First-principles data

According to r2SCAN+rVV10, IrCs₄O₄ (I4/m, No. 87) has an electron effective mass mn* (density of states) of 11 m0, an effective conduction band density of states (300 K) of 9.1e+20 cm⁻³, an energy separation to the next conduction band of the same spin of 0.00 eV, a hole effective mass of 21 m0, a hole DOS mass mdh of 11 m0 and a valence band effective density of states Nv at 300 K of 9.6e+20 cm⁻³.
According to r2SCAN+rVV10, HfCaSb₂ (R3̄m, No. 166) has a CIELAB lightness L* of 66, a CIELAB red-green coordinate a* of 11, a CIELAB b* of 3 and a CIELAB chroma C* of 11.
According to HISS, D03 Fe₃Si (ε_[001] = -0.8%, uniaxial) (remark: doubtful) has a minimum optical phonon frequency ω_min at the Γ point (imaginary modes negative) of 128.9 1/cm.
At the DFT-r2SCAN level, Ga₂Eu (P6/mmm, No. 191) shows a shear modulus μ of 41.7 GPa, a Young's modulus of elasticity of 98.7 GPa, a transverse contraction ratio of 0.18, a density of 6.79 g/cm3, a bulk modulus −V(∂P/∂V) of 48.5 GPa and an AU of 0.46.
At the Stillinger-Weber (force field) level, Zn₄SeS₂Te (Cm, No. 8) shows a minimum optical phonon frequency ω_min at the Γ point (imaginary modes negative) of 84.66 1/cm.
According to DFT-r2SCAN, AlCo₂Ta₂Sb (I4̄2d, No. 122) (remark: without LO-TO splitting) has a maximum zone-center phonon frequency (no LO-TO splitting) of 356 1/cm.
At the r2SCAN+rVV10 level, C₁₀H₅ClO₃ (P1̄, No. 2) shows a splitting of the top two valence bands of 0.25 eV.
At the DFT-HSE06 level, LaYAl2O6 (Pbcm) shows a computed smallest valence-to-conduction band separation at the same k-point of 6.28 eV.
At the DFT-r2SCAN level, Ag4Al7 (Cm) shows an unscreened Drude plasma energy of 7.36 eV, a minimum principal-axis bare plasma energy ħω_p,min of 6.63 eV, a lowest plasmon excitation energy of 14.82 eV, a −ε′/ε″ (633 nm) of 1.1, a solar absorptance at zero transmittance of 18 % and a visible transmittance T_vis at a film thickness of 10 nm of 15 %.
At the r2SCAN+rVV10 with HSE06 band edges level, the Hf(0001) [P6₃/mmc]/CdF₂(111) [Fm3̄m] interface (remark: this method failed a lab check: a barrier's change between two metals on one substrate) shows a barrier height ΦBn of 0.198 eV and a barrier height ΦBp of 5.03 eV.
At the r2SCAN+rVV10 level, C₁₇H₁₈Br₂N₂O (C2/c, No. 15) shows an electron effective mass mn* (density of states) of 2.8 m0, an effective conduction band density of states (300 K) of 1.2e+20 cm⁻³, a splitting between the lowest and second-lowest conduction bands of 0.00 eV, a hole effective mass of 7.0 m0, a hole DOS mass mdh of 9.2 m0 and a valence band effective density of states Nv at 300 K of 7e+20 cm⁻³.
According to DFT-r2SCAN, CaHfN2 (P4/nmm) has a shear modulus μ of 34 GPa and a Young's modulus of elasticity of 92 GPa.
According to DFT-r2SCAN, AlInSr (Ima2, No. 46) has an elastic stiffness constant C11 of 85.5 GPa, an elastic stiffness constant C12 of 32.2 GPa, an elastic stiffness constant C13 of 19.0 GPa, an elastic stiffness constant C22 of 70.3 GPa, an elastic stiffness constant C23 of 27.3 GPa and an elastic stiffness constant C33 of 79.5 GPa.
According to r2SCAN+U and HSE06, Ti₂CrAl₂CuS₈ (Cm, No. 8) has an elastic stiffness constant C46 of 7.2 GPa.
According to DFT-r2SCAN, tetragonal Ru₂Si₃ (P4̄c2, No. 116) has an average phonon frequency of the Ru atoms of 221 1/cm and an average phonon frequency of the Si atoms of 304 1/cm.
According to r2SCAN+U, MgVO3 (Pnma) has an average phonon frequency of the Mg atoms of 273 1/cm, an average phonon frequency of the V atoms of 308 1/cm and an average phonon frequency of the O atoms of 441 1/cm.